Calculated properties

[PBEsol] AlN2Sc (space group Cm): cell volume = 290.2 Å³, number of formula units Z = 6, volume per atom = 12.09 Å³
[rev-vdW-DF2] I2PdTe (space group P21/m) (remark: doubtful: this method may have relaxed the cell to another structure than the given one): conventional cell volume (Z = 2) = 245.3 Å³
[r2SCAN] rubidium dichromate (Rb2Cr2O7) (space group P-1): volume of the conventional unit cell = 391.6 Å³, number of formula units Z = 2, volume per atom = 17.80 Å³
[r2SCAN] NaZnP (space group P63/mmc): volume of the unit cell (6 atoms) = 119.3 Å³, volume per atom = 19.88 Å³
[PW91] CdMgO4Zn2 (space group Cm): volume of the unit cell (16 atoms) = 214.3 Å³, volume per atom = 13.39 Å³
[r2SCAN] silver antimony sulfide (AgSbS2) (space group C2/c): unit cell volume = 358.2 Å³, number of atoms in the cell = 16
[HSE06] CHfSeZr (space group R3m): cell volume (hexagonal axes) = 191.8 Å³, number of formula units Z = 3
[PBEsol] V3Cr3Ge2 (space group R32): cell volume (hexagonal axes) = 293.3 Å³, number of formula units Z = 3, volume per atom = 12.22 Å³